First-principles data

| Crystal | Symmetry | Case | Theory | Remark | Defect formation energy E^f for a mid-gap Fermi level [eV] |
|---|---|---|---|---|---|
| BiSe2 | C2/m | As on Se's site, site 4i at 0.39 0 0.93, in the growth that favours it most | r2SCAN+rVV10 with HSE06 band edges | - | 1.13 |
| monoclinic gallia | - | In at the Ga position, 4i site, fractional coordinates 0.34, 0, 0.19, growth regime where this defect forms most readily | r2SCAN with HSE06 band edges | - | 0.41 |
| anti-bixbyite magnesium phosphide | - | Mg self-interstitial, at the chemical potential limit most favorable to the defect | r2SCAN with HSE06 band edges | further charges may be stable | -0.60 |
| trigonal AgScS₂ | P3̄m1 | Ag self-interstitial, at the chemical potential limit most favorable to the defect | r2SCAN with HSE06 band edges | - | 0.75 |
| monoclinic LaY₃O₆ | C2 | La on the Y site, Wyckoff position 4c at (0.24, 0.28, 0.74), growth conditions giving the defect its lowest formation energy | r2SCAN with HSE06 band edges | further charges may be stable | 0.07 |
| tetragonal strontium titanium oxide | P4mm | Sr vacancy, at the chemical potential limit most favorable to the defect | r2SCAN with HSE06 band edges | By its imaginary polar vibration the perfect crystal would distort at 0 K, and these numbers are for the undistorted form | 1.08 |
| NaTa3O8 | Ibam | Ta on Na's site, in the growth that favours it most | r2SCAN with HSE06 band edges | further charges may be stable | -3.80 |
| monoclinic Ba₃P₂Se₈ | P2₁/c | N at the Se position, at (0.12, 0.55, 0.15), Wyckoff 4e, for the growth condition that minimizes the defect's E_f | r2SCAN+rVV10 with HSE06 band edges | further charges may be stable | 2.29 |
| orthorhombic CuInHfS₄ | Imma | Hf vacancy, at the chemical potential limit most favorable to the defect | r2SCAN with HSE06 band edges | further charges may be stable | 2.59 |
| Dy2OS2 | Pnma | interstitial O, in the growth that favours it most | r2SCAN with HSE06 band edges | further charges may be stable | 1.34 |
| tetragonal ordered Ba₀.₅Sr₀.₅CuSeF | P4mm | Sr vacancy, at the chemical potential limit most favorable to the defect | r2SCAN with HSE06 band edges | further charges may be stable | 0.10 |
| Sm2Ti2O5S2 | I4/mmm | Ti vacancy, in the growth that favours it most | r2SCAN with HSE06 band edges | - | 3.93 |
| orthorhombic AGS | - | Ag self-interstitial, at the chemical potential limit most favorable to the defect | r2SCAN with HSE06 band edges | - | 1.04 |
| orthorhombic BaAl₄O₇ | Pmn2₁ | N at the O position, 4b (0.22 0.86 0.33), allowed μ_i giving the lowest defect E_form | r2SCAN with HSE06 band edges | - | 1.71 |
| N-wollastonite (YSiO₂N) | C2/c | Si vacancy, at (0.22, 0.46, 0.12), Wyckoff 8f, defect E_form minimized over allowed chemical potentials | r2SCAN with HSE06 band edges | further charges may be stable; By its imaginary polar vibration the perfect crystal would distort at 0 K, and these numbers are for the undistorted form | 5.97 |
| monoclinic ordered SiSe₁.₅S₀.₅ | Cm | H in an interstitial position, at the chemical potential limit most favorable to the defect | r2SCAN+rVV10 with HSE06 band edges | - | 1.91 |
| SrSb2F12 | P-1 | Sb on Sr's site, in the growth that favours it most | r2SCAN+rVV10 with HSE06 band edges | further charges may be stable | 0.51 |
| Tm6UO12 | R-3 | Tm vacancy, in the growth that favours it most | r2SCAN with HSE06 band edges | - | 5.04 |
| BaSn(PO4)2 | C2/m | Cl on O's site, site 4i at 0.31 0 0.88, in the growth that favours it most | r2SCAN with HSE06 band edges | - | 0.89 |
| h-BN | P63/mmc | C on N's site, in the growth that favours it most | r2SCAN+rVV10 with HSE06 band edges | further charges may be stable | 1.56 |
| orthorhombic InAsSe₃ | Cmc2₁ | In on the As site, at the chemical potential limit most favorable to the defect | r2SCAN+rVV10 with HSE06 band edges | further charges may be stable | 0.04 |
| tetragonal aluminium tantalate | I4₁md | Ti at the Ta position, at the chemical potential limit most favorable to the defect | r2SCAN with HSE06 band edges | further charges may be stable | 0.16 |
| orthorhombic CuScHfSe₄ | Imma | Mg at the Sc position, at the chemical potential limit most favorable to the defect | r2SCAN with HSE06 band edges | - | 0.41 |
| monoclinic InSb₂S₄Cl | C2/m | Te at the Sb position, 4i site, fractional coordinates 0.2, 0, 0.1, growth regime where this defect forms most readily | r2SCAN+rVV10 with HSE06 band edges | - | 0.35 |
| orthorhombic KNaTe | Pnma | I at the Te position, at the chemical potential limit most favorable to the defect | r2SCAN+rVV10 with HSE06 band edges | further charges may be stable | -0.33 |
| beta-LiAsSe₂ | - | Se on the As site, at the chemical potential limit most favorable to the defect | r2SCAN with HSE06 band edges | - | 0.57 |
| MgCd2S3 | Imm2 | In on Cd's site, in the growth that favours it most | r2SCAN with HSE06 band edges | further charges may be stable | -0.49 |
| Mg2GeO4 | Imma | F on O's site, site 8h at 0 0.01 0.22, in the growth that favours it most | r2SCAN with HSE06 band edges | - | -0.19 |
| CaAl2Te4 | P4/nbm | Ca on Al's site, site 2d at 0.75 0.25 0.5, in the growth that favours it most | r2SCAN+rVV10 with HSE06 band edges | further charges may be stable | 1.19 |
| ZnP4 | P41212 | P vacancy, site 8b at 0.01 0.9 0.13, in the growth that favours it most | r2SCAN with HSE06 band edges | further charges may be stable | 0.97 |
| M-type yttrium tantalate | - | Y self-interstitial, at the chemical potential limit most favorable to the defect | r2SCAN with HSE06 band edges | - | 2.51 |
| orthorhombic LiMg₂InSe₄ | Pmn2₁ | H in an interstitial position, at the chemical potential limit most favorable to the defect | r2SCAN+rVV10 with HSE06 band edges | - | 1.51 |